First-principles data

Li2BAsO4 (Pc) by DFT (PBEsol) → net moment 0.00 μB/formula unit